{"formula": "YFBr2", "sg": "P63/mmc", "xc": "rev-vdW-DF2", "unit cell volume (Z = 2) [Å³]": 189.7, "volume per atom [Å³]": 23.71}
{"formula": "HfZr3Se8", "sg": "No. 38", "xc": "DFT (PBEsol)", "unit cell volume [Å³]": 556.5, "number of formula units Z": 2}